| formula | symmetry | system | theory | surface semilocal EA [eV] | surface ionisation energy I at the semilocal level [eV] |
|---|---|---|---|---|---|
| Sc2TiO5 | Cmc21 | (110) surface | r²SCAN | 2.98 | 6.70 |
| Mg5HgO6(10-1) slab | #12 | - | r²SCAN | 2.41 | 4.56 |
| La3BiO7 | Cmcm | (011) surface | r2SCAN+rVV10 | 4.07 | 5.92 |